Calculated properties

We ran PBE0 on In$_2$Al$_3$P$_5$ (I$\bar{4}$m2) (at 1 GPa) and found that its wavenumber of the lowest-lying optical phonon at the Brillouin zone centre (negative if imaginary) is 62.27 cm⁻¹.
We ran MACE-MPA-0 (machine-learned potential) on CuGe$_2$As$_3$ (Cc) and found that its K$_0$ is 54 GPa.
When berndtite (stannic sulfide) (P$\bar{3}$m1) is calculated with r²SCAN+D4 (remark: the highest polar mode's), the long-wavelength transverse optical (TO) phonon frequency is 345 cm⁻¹.
When Pt$_2$Se$_3$ (R$\bar{3}$m) is calculated with optB86b-vdW, the calculated energy band gap is 0.00 eV.
We ran r²SCAN+rVV10 on Rb$_2$AgHg$_2$Cl$_8$ (C2/m) and found that its nearest-neighbour Hg–Cl distance is 2.34 Å, its nearest-neighbour Ag–Cl distance is 2.44 Å and its nearest-neighbour Rb–Cl distance is 3.33 Å.
We ran r²SCAN with HSE06 band edges on BAs (001) contacted by V (remark: this method failed a lab check: a barrier's change between two contacts on one III–V crystal; this method failed a lab check: a barrier's change between two nitrides or other such compounds on Si or Ge) and found that its n-type Schottky barrier height is 0.846 eV and its p-type Schottky barrier height is 0.915 eV.
When Ga2AlP3 (Cm) (+1% biaxial strain in the (010) plane) is calculated with GFN1-xTB (tight binding), the energy difference ΔE with respect to the unstrained lattice is 1.936 meV/atom and the average in-plane normal stress (+ tensile, − compressive) is 1.394 GPa.
When Rb$_5$KF$_6$ (C2/m) is calculated with r2SCAN, the E$_{hull}$ is 4 meV/atom, the E$_{coh}$ is 3.70 eV/atom and the ρ$_{calc}$ is 3.69 g cm⁻³.
When Ba$_3$AsP (P2$_1$/c) is calculated with r²SCAN+rVV10 shifted to the HSE06 gap, the calculated excess of the optical onset over the energy gap is 0.20 eV, the threshold energy for direct absorption of 10 per micrometer is 1.89 eV, the absorption coefficient at 589 nm from direct transitions is 19 per μm and the photovoltaic efficiency limit of a 0.5 μm film from direct optical transitions is 26.6 %.
We ran r²SCAN+rVV10 on NiVSe2 (P21/c) and found that its mean Bader charge on nickel atoms is 0.04 e, its mean Bader charge on vanadium atoms is 1.26 e and its mean Bader charge on selenium atoms is -0.65 e.
When RhZn3 (Pmmn) is calculated with r2SCAN, the CIELAB lightness L* is 79, the a* (CIELAB colour) is -1, the CIELAB yellow-blue coordinate b* is 4 and the chroma C* is 5.
When RhIrGe2 (Pmn21) is calculated with r2SCAN (remark: metallic, and in good metals electrons carry most of the heat), the K/μ is 2.66, the v$_l$ is 4.72 km/s, the transverse acoustic velocity is 2.36 km/s, the average acoustic velocity is 2.65 km/s, the Θ$_D$ is 317 K and the lower limit of lattice thermal conductivity is 0.85 W/m·K.
We ran SG4 on SrN6 (Fddd) and found that its volume is 14.9 Å³ per atom.
When Mg$_3$Ag$_4$ (I4/mmm) is calculated with r2SCAN, the electronic density of states at the Fermi level N(E$_F$) is 0.29 per eV per atom.
We ran r²SCAN+rVV10 on Cu (100) grown on NdGa$_2$ (0001), coincidence cell 4 and found that its ideal work of separation (W$_{sep}$) is 2.74 J/m², its minimum interfacial distance is 2.43 Å and its work function of Cu minus that of NdGa$_2$ is 0.296 eV.
We ran r²SCAN+rVV10 with HSE06 band edges on an As vacancy (V$_{As}$) in Ga$_4$Sb$_3$As (I$\bar{4}$2m) (in the growth that favours it most) and found that its defect formation energy of the +1 charge state for E$_F$ at the valence band edge is 2.18 eV, its defect formation energy of the 0 charge state for E$_F$ at the valence band edge is 2.71 eV, its defect formation energy of the -1 charge state for E$_F$ at the valence band edge is 2.75 eV, its defect formation energy of the -2 charge state for E$_F$ at the valence band edge is 3.75 eV and its defect formation energy of the -3 charge state for E$_F$ at the valence band edge is 4.42 eV.
We ran PBEsol on the La$_8$Al$_2$Ge(010) surface (C2/m) (7.8 Å film) and found that its surface energy γ is 0.92 J/m².
We ran r2SCAN on Pt$_5$InP (P4/mmm) (on the lattice of Pt5AlP) and found that its mean nearest-neighbour distance is 2.506 Å and its average In-site bond length (12 nearest neighbors) is 2.800 Å.
We ran PBEsol on Li$_2$PdF$_3$Cl (Amm2) and found that its wavenumber of the lowest-lying optical phonon at the Brillouin zone centre (negative if imaginary) is -93.23 cm⁻¹.
We ran r²SCAN+rVV10 with HSE06 band edges on LaS (100) on top of cubic CdS (100) (remark: this method failed a lab check: a barrier's change between two metals on one substrate) and found that its n-type Schottky barrier height is 0.772 eV and its p-type Schottky barrier height is 1.34 eV.
When Si (111) contacted by Hf$_2$Si, with interfacial B is calculated with r²SCAN with HSE06 band edges (remark: this method failed its lab check), the n-type Schottky barrier height is 0.50 eV and the p-type Schottky barrier height is 0.62 eV.
When H in an interstitial position (H$_{i}$) in sanmartinite (zinc tungsten oxide) is calculated with r²SCAN with HSE06 band edges (remark: further charges may be stable), the photoluminescence linewidth at 300 K for recombination of a valence-band hole with the defect in charge state 0 is 0.64 eV.
We ran r²SCAN+rVV10 on SnNbS2 (P63/mmc) and found that its elastic shear modulus is 33 GPa and its Young's modulus is 86 GPa.
When Cs3Tb2Br9 (R-3c) is calculated with r²SCAN+rVV10, the K$_0$ is 16 GPa.